First-principles data

AcHICl (R3m)
functional: r2SCAN+rVV10
S_vib at 50 K: 24.4 J/(mol K)
S_vib at 100 K: 58.8 J/(mol K)
S_vib at 200 K: 104.8 J/(mol K)
S_vib at 298 K: 135.2 J/(mol K)
S_vib at 600 K: 194.8 J/(mol K)
S_vib at 1000 K: 243.2 J/(mol K)

WPd₃ intermetallic (Pmmn), (100) face, 4.5 Å film
functional: PBEsol+DMFT
electronic specific heat coefficient Cel/T: 8.192 mJ/(mol K²)

Co₂PtSiGe (Amm2), at 4 GPa
functional: PBEsol+DMFT
electronic specific heat coefficient Cel/T: 17.550 mJ/(mol K²)

LaAg₅Al₇ intermetallic (Imm2)
functional: r2SCAN meta-GGA
hull distance: 2 meV atom⁻¹
cohesive energy: 3.55 eV per atom
electronic DOS g(EF): 0.25 per eV per atom
bare linear specific-heat coefficient γb: 7.7 mJ/(mol K²)
crystallographic density Dx: 6.17 g/cm³